With rev-vdW-DF2, we obtain for monoclinic VPtTe4 [P2/m] (using the TaPtTe4 cell parameters) a mean nearest-neighbour distance of 2.725 Å and a mean V-site bond distance (CN = 6) of 2.744 Å.
Calculations on tetragonal Rh2Cu [I4/mmm] (using the Au2Cu cell parameters) with r2SCAN meta-GGA yield a mean nearest-neighbour distance of 2.739 Å and a mean Rh-site bond distance (CN = 12) of 2.788 Å.
Calculations on a (001)-oriented orthorhombic Ca2MgO3 surface [Immm] (14.6 Å thick) with HSE06 hybrid DFT yield a mean nearest-neighbour distance of 2.212 Å, a slab thickness d between the centres of the outermost atoms of 12.85 Å and a closest atom–atom distance of 2.078 Å.
Calculations on a (101)-oriented tetragonal Sr2Cu surface [I4/mcm] (10.3 Å thick) with r2SCAN meta-GGA yield a mean nearest-neighbour distance of 2.896 Å, a slab thickness d between the centres of the outermost atoms of 8.762 Å and a closest atom–atom distance of 2.444 Å.
Calculations on TiIrCu [Cmcm] (on the lattice of ZrIrCu) with r2SCAN meta-GGA yield a mean nearest-neighbour distance of 2.607 Å and a mean Ti-site bond distance (CN = 15) of 3.040 Å.
With r2SCAN meta-GGA, we obtain for the (11-20) surface of La2RhSe [R-3m] (6.2 Å film) a mean nearest-neighbour distance of 2.835 Å, a slab thickness d between the centres of the outermost atoms of 4.631 Å and a closest atom–atom distance of 2.732 Å.
With r2SCAN meta-GGA, we obtain for trigonal Co2Si2Ge [P-3m1] (using the Co2Ga2Ge cell parameters) a mean nearest-neighbour distance of 2.333 Å and a mean Si-site bond distance (CN = 11) of 2.632 Å.
Calculations on trigonal CsKTeSe [P3m1] (+2.4% uniaxial deformation along [11-20], cell otherwise fixed) with HSE06 hybrid DFT yield a mean nearest-neighbour distance of 3.099 Å, a shortest Te nearest-neighbour distance of 2.589 Å and a maximum distance from Te to its first-shell neighbors of 2.589 Å.
Calculations on orthorhombic K2Au2TiSe4 [C222] (using the K2Ag2TiSe4 cell parameters) with HSE06 hybrid DFT yield a mean nearest-neighbour distance of 2.709 Å and a mean Au-site bond distance (CN = 4) of 2.638 Å.
Calculations on monoclinic CsKH2S2 [Pm] ((100) plane strained biaxially by +2%, remaining dimensions unchanged) with r2SCAN meta-GGA yield a mean nearest-neighbour distance of 1.937 Å, a shortest S nearest-neighbour distance of 1.344 Å and a maximum distance from S to its first-shell neighbors of 1.345 Å.
With DFT (PBEsol), we obtain for a (0001) slab of MgGa2 (roughly 10 Å in thickness, outermost Ga sites occupied by In) a mean nearest-neighbour distance of 2.767 Å, a z_max − z_min of the atomic positions of 10.42 Å and a nearest-neighbour separation between a substitutional atom and the host film of 3.075 Å.
Calculations on a 2D sheet of monoclinic Ga4TeSeS2 [Pm] (N = 3 layers) with HSE06+D3 yield a mean nearest-neighbour distance of 2.393 Å, a z_max − z_min of the atomic positions of 21.74 Å and a mean layer spacing of 8.351 Å.
Calculations on rhombohedral Ag2CuAl4 [R-3m] (using the Ni2CuAl4 cell parameters) with r2SCAN meta-GGA yield a mean nearest-neighbour distance of 2.427 Å and a mean Ag-site bond distance (CN = 11) of 2.577 Å.
Calculations on a (110)-oriented monoclinic Na2Tl3Br5 surface [C2/m] (8.4 Å thick) with HSE06 hybrid DFT yield a mean nearest-neighbour distance of 2.918 Å, a slab thickness d between the centres of the outermost atoms of 7.733 Å and a closest atom–atom distance of 2.708 Å.
Calculations on triclinic MgZnSeS [P1] ((001) plane strained biaxially by +2.4%, remaining dimensions unchanged) with r2SCAN meta-GGA yield a mean nearest-neighbour distance of 2.434 Å, a shortest S nearest-neighbour distance of 2.341 Å and a maximum distance from S to its first-shell neighbors of 2.551 Å.
Calculations on anticotunnite magnesium germanide ((001) plane strained biaxially by +1.6%, remaining dimensions unchanged) with r2SCAN meta-GGA yield a mean nearest-neighbour distance of 2.707 Å, a shortest Ge nearest-neighbour distance of 2.659 Å and a maximum distance from Ge to its first-shell neighbors of 3.135 Å.
With r2SCAN meta-GGA, we obtain for orthorhombic Cu3Zn5 [Cmmm] (using the Pt3Zn5 cell parameters) a mean nearest-neighbour distance of 2.632 Å and a d_avg (Cu site to first-shell neighbours) of 2.758 Å.
Calculations on a (10-10)-oriented hexagonal CrRhAs surface [P-62m] (5.5 Å thick) with r2SCAN meta-GGA (remark: not the ground state) yield a mean nearest-neighbour distance of 2.476 Å, a slab thickness d between the centres of the outermost atoms of 4.112 Å and a closest atom–atom distance of 2.429 Å.
With r2SCAN meta-GGA, we obtain for orthorhombic Ti3ZrC3 [Cmcm] (using the Ti3VC3 cell parameters) a mean nearest-neighbour distance of 2.028 Å and a mean Zr-site bond distance (CN = 3) of 2.137 Å.
With DFT (PBEsol), we obtain for a (110) slab of ZrRhCuIn (roughly 9 Å in thickness, outermost Cu sites occupied by Au) a mean nearest-neighbour distance of 2.687 Å, a z_max − z_min of the atomic positions of 7.196 Å and a nearest-neighbour separation between a substitutional atom and the host film of 2.806 Å.
With DFT (PBEsol), we obtain for rhombohedral FeMn3Ni3 [R3m] (using the FePt3Ni3 cell parameters) a mean nearest-neighbour distance of 2.573 Å and a mean Mn-site bond distance (CN = 12) of 2.633 Å.
With DFT (PBEsol), we obtain for Fe4Ir [I4/m] (+2.4% biaxial strain in the (100) plane, other dimensions held) a mean nearest-neighbour distance of 2.484 Å, a shortest Ir nearest-neighbour distance of 2.553 Å and a maximum distance from Ir to its first-shell neighbors of 2.903 Å.
With r2SCAN meta-GGA, we obtain for a (100)-oriented tetragonal Mg4PdAl surface [I422] (13.4 Å thick) a mean nearest-neighbour distance of 2.706 Å, a slab thickness d between the centres of the outermost atoms of 11.84 Å and a closest atom–atom distance of 2.593 Å.
Calculations on monoclinic Se2S [P2_1] ((001) plane strained biaxially by -3.6%, remaining dimensions unchanged) with HSE06+D3 yield a mean nearest-neighbour distance of 2.201 Å, a shortest Se nearest-neighbour distance of 2.199 Å and a maximum distance from Se to its first-shell neighbors of 2.351 Å.
With DFT (PBEsol), we obtain for a (010)-oriented monoclinic Mn2TiS4 surface [C2/m] (6.6 Å thick) a mean nearest-neighbour distance of 2.258 Å, a slab thickness d between the centres of the outermost atoms of 6.478 Å and a closest atom–atom distance of 2.220 Å.
With r2SCAN meta-GGA, we obtain for a (110)-oriented tetragonal RhAl4Ge surface [I4_1/amd] (6.3 Å thick) a mean nearest-neighbour distance of 2.477 Å, a slab thickness d between the centres of the outermost atoms of 4.521 Å and a closest atom–atom distance of 2.446 Å.
Calculations on Ca4TeSI2 [P2/m] (on the lattice of Ba4TeSI2) with r2SCAN meta-GGA yield a mean nearest-neighbour distance of 3.185 Å and a mean Ca-site bond distance (CN = 6) of 3.443 Å.
With DFT (PBEsol), we obtain for tetragonal manganese gallium selenide [I-4] (spin spiral with a rotation angle of 90°) a mean nearest-neighbour distance of 2.433 Å.
With r2SCAN meta-GGA, we obtain for monoclinic La6Bi3PTe2 [C2/m] (using the La6Bi3PSe2 cell parameters) a mean nearest-neighbour distance of 3.110 Å and a mean Te-site bond distance (CN = 6) of 3.212 Å.
With r2SCAN meta-GGA, we obtain for tetragonal VNi4S4 [I-42m] (using the HfNi4S4 cell parameters) a mean nearest-neighbour distance of 2.260 Å and a mean V-site bond distance (CN = 10) of 2.501 Å.
Calculations on a (001) slab of MgRhZn (film thickness ~14 Å, plane indexed on the ordered lattice, Cd replacing the outermost Mg atoms) with DFT (PBEsol) yield a mean nearest-neighbour distance of 2.585 Å, a z_max − z_min of the atomic positions of 11.70 Å and a nearest-neighbour separation between a substitutional atom and the host film of 2.751 Å.
Calculations on tetragonal Ag4Mg5Tl [P4/mmm] (using the Ag4Mg5Al cell parameters) with DFT (PBEsol) yield a mean nearest-neighbour distance of 2.848 Å and a mean Tl-site bond distance (CN = 14) of 3.256 Å.